First-principles data

[HSE06] orthorhombic AgBaCl₄ (space group Cmc2₁): calculated energy band gap = 0.00 eV
[r²SCAN] rhombohedral Sn₂V₃ (space group R-3m): calculated energy band gap = 0.00 eV
[HSE06] triclinic Ac₄LiO₁₂Ti₃ (space group P-1): calculated energy band gap = 1.65 eV
[HSE06] monoclinic ordered Ti₀.₇₅Zr₀.₂₅Ru (space group C2/m), same cell size and shape as Hf₃ZrRu₄: calculated energy band gap = 0.00 eV
[r²SCAN] cubic Hf₆SnTa (space group Pm-3): calculated energy band gap = 0.00 eV
[TASK] monoclinic SeTe (space group C2) (remark: doubtful: the result may owe much to the strain of another method's geometry): calculated energy band gap = 0.48 eV; vs measured: Se0.5Te0.5 (alloy, P3121): optical gap = 0.75 eV (approximate, nominal composition, optical absorption)
[HSE06] trigonal AgF₆TlZn (space group P-31c): calculated energy band gap = 2.28 eV
[HSE06] LiSrN (space group Pnma): calculated energy band gap = 1.63 eV